Simulation summary

## beta-potassium bismuth sulfide
PET-OMat-S (machine-learned potential) results
unit cell volume (hexagonal axes, Z = 3): 334.1 Å³